AlZnAu2Sr (space group I-4m2, tetragonal) by r2SCAN → V_zz(Sr) 3.79 ×10²¹ V/m², η_Q(Sr) 0.00, magnitude of the Sr quadrupole coupling constant 28.0 MHz, highest Sr NQR frequency 4.66 MHz, V_zz(Zn) 1.29 ×10²¹ V/m², η_Q(Zn) 0.00
SrTlLiCl4 (space group P21/m, monoclinic) by r2SCAN+rVV10 → V_zz(Sr) 4.45 ×10²¹ V/m², η_Q(Sr) 0.60, magnitude of the Sr quadrupole coupling constant 32.8 MHz, highest Sr NQR frequency 5.31 MHz
C4H4BrN2NaO3 (space group C2/c, monoclinic) by r2SCAN+rVV10 → V_zz(Br) -6.44 ×10²¹ V/m², η_Q(Br) 0.63, magnitude of the Br quadrupole coupling constant 48.1 MHz, highest Br NQR frequency 25.6 MHz
Hf4Rh5In (space group P4/mmm) by r2SCAN → V_zz(In) -4.55 ×10²¹ V/m², η_Q(In) 0.00, magnitude of the In quadrupole coupling constant 85.0 MHz, highest In NQR frequency 14.2 MHz
MgZnMn2O6 (space group R3) by r2SCAN+U → V_zz(Mg) 0.40 ×10²¹ V/m², η_Q(Mg) 0.00, magnitude of the Mg quadrupole coupling constant 1.94 MHz, highest Mg NQR frequency 0.582 MHz, V_zz(Zn) 3.26 ×10²¹ V/m², η_Q(Zn) 0.00
testibiopalladite (PdSbTe) by r2SCAN → V_zz(Pd) -1.74 ×10²¹ V/m², η_Q(Pd) 0.00, magnitude of the Pd quadrupole coupling constant 27.7 MHz, highest Pd NQR frequency 8.32 MHz, V_zz(Sb) 21.3 ×10²¹ V/m², η_Q(Sb) 0.00
Ti5NbIn4 (space group P4/mmm) by r2SCAN → V_zz(Nb) 7.30 ×10²¹ V/m², η_Q(Nb) 0.00, magnitude of the Nb quadrupole coupling constant 56.5 MHz, highest Nb NQR frequency 9.42 MHz
C16H12FNO2S (space group P-1, triclinic) by r2SCAN+rVV10 → V_zz(N) -8.11 ×10²¹ V/m², η_Q(N) 0.10, magnitude of the N quadrupole coupling constant 4.01 MHz, highest N NQR frequency 3.11 MHz, V_zz(S) 11.5 ×10²¹ V/m², η_Q(S) 0.03